First-principles data

r2SCAN+rVV10 predicts that C$_{6}$H$_{8}$BaO$_{10}$S$_{2}$ (P$\bar{1}$) has a hull distance of 148 meV per atom, a cohesive energy per atom of 4.81 eV per atom and a density ρ of 2.57 g/cm3.

HSE06+SOC predicts that PtP$_{2}$S$_{6}$ (C2) has an undoped electrical conductivity over relaxation time along the best-conducting direction at 900 K of 0.00010 ×10¹⁸ per Ω m s, an undoped σ/τ along the second-best conducting axis at 900 K of 9.5e-05 ×10¹⁸ per Ω m s and a relaxation-time-normalized conductivity at 900 K (undoped, third-highest principal value) of 6.5e-05 ×10¹⁸ per Ω m s.

r2SCAN+rVV10 gives P-6m2 MoP(10-10) on P63/m Ba4Ta2O9(10-10) a shortest nearest-neighbor distance across the interface of 3.23 Å and an interfacial dipole energy of 1.53 eV.

r2SCAN+rVV10 predicts that Ni2MnTe3 (P21/m) has an ω$_{p}$,mid/ω$_{p}$,max (principal values) of 0.65, a solar-weighted absorptance of a planar surface of 53 %, a T$_{vis}$ (daylight, 10 nm thick film) of 39 %, a plasmonic quality factor −ε$_{1}$/ε$_{2}$ at 633 nm of 0.00, a 633 nm reflectivity of 38 % and a polarised reflectance contrast ΔR at 633 nm of 15 points.

HSE06 predicts that Ge_Si substitutional impurity at the NiSi(010)∥Si(001) interface (1.69×10¹⁴/cm²) (remark: an idealized interface; the same calculation in r2SCAN failed its lab check) has an n-type Schottky barrier Φ$_{Bn}$ of 0.67 eV and a barrier height for hole injection from the contact of 0.48 eV.

r2SCAN gives BiIrTi (F$\bar{4}$3m) a calculated E$_{gap}$ of 0.91 eV.

r2SCAN with hybrid band edges predicts that a film of a-Hf$_{2}$La$_{2}$O$_{7}$ on GaN (remark: a learned potential made the glass) has a valence band offset (barrier for holes) of 0.696 eV.

dielectric-dependent PBE0 gives a film of a-Al$_{0.6}$La$_{0.4}$O$_{1.5}$ on ML MoS$_{2}$ (remark: a learned potential made the glass; this method failed its lab check) a calculated band-gap energy of the gate insulator of 6.325 eV.

r2SCAN gives Nb6GaC4 (Cmcm) a bare intraband plasma frequency ħω_p of 3.03 eV, a lowest bare plasma energy over all polarisations of 2.63 eV, a lowest volume plasmon energy E$_{p}$ of 21.94 eV, an α$_{s}$ (opaque sample) of 43 %, a daylight transmittance of a 10 nm film of 22 % and a bandwidth of hyperbolic dispersion of 0.00 eV.

r2SCAN shifted to the HSE06 gap+SOC gives BiAuNa$_{2}$ (Cmcm) an a-axis refractive index at 589 nm of 3.35, a refractive index n$_{b}$ at 589 nm of 3.98 and a refractive index n$_{c}$ at 589 nm of 2.79.

r2SCAN+rVV10 gives Sr$_{4}$SbAsN (Cmcm) a Drude plasma energy ħΩ_p of 2.17 eV, an rms electron group velocity at E$_{F}$ of 3.40 ×10⁵ m/s, a bulk resistivity × electron mean free path of 37.4 ×10⁻¹⁶ Ω m², a lowest free-carrier plasma energy of 1.44 eV, a largest principal plasma frequency of 2.47 eV and a ρλ product along the best axis of 29.5 ×10⁻¹⁶ Ω m².

r2SCAN gives VAlO$_{4}$(010) surface (C2/m) (outermost layer VAlO4, subsurface VAlO4, from the bulk band edges) a surface EA of 4.86 eV.

optB86b-vdW gives a neutral O interstitial in SrAsH (R3m) (48-atom cell, from the pure elements) (remark: doubtful: it includes the strain energy of another functional's geometry) an E$_{form}$ of -2.51 eV.

r2SCAN predicts that Sc3Zn11 (Immm) has a modulus of elasticity in shear of 37.3 GPa, a Young's modulus of 98.6 GPa, a Poisson ratio (ν) of 0.32, a density ρ of 6.33 g/cm3, a bulk modulus −V(∂P/∂V) of 91.9 GPa and a universal anisotropy index (5G_V/G$_{R}$ + K$_{V}$/K$_{R}$ − 6) of 2.6.

r2SCAN predicts that a ScPt$_{3}$/SiGe(110) Schottky junction has a γ$_{int}$ of -0.31 J m⁻².

SevenNet-0 (machine-learned potential) predicts that GaNbF$_{6}$ (P312) (biaxially strained by -0.8% in the (0001) plane) (remark: doubtful: it relaxed to a cell whose proportions differ from the given one's by over 8%) has an energy difference ΔE with respect to the unstrained lattice of -0.008 meV per atom and a direction-averaged in-plane stress σ$_{ip}$ (positive for tension) of 0.001 GPa.